First-principles data

Q: What does harmonic phonons in HSE06 (as a correction to r2SCAN's, with PBEsol+U's Born charges) give for MgPt3O6 (R3)?
A: The mean phonon frequency by HSE06 is 377 cm⁻¹, the zero-point energy by HSE06 is 70.1 meV per atom, the lowest phonon among the waves that double the cell (negative if imaginary) by HSE06 is 60 cm⁻¹, the top of the phonon spectrum by HSE06 is 663 cm⁻¹, the root-mean-square displacement of Mg along one axis at 0 K by HSE06 is 0.052 Å and the mean force constant of Mg by HSE06 is 125 N/m.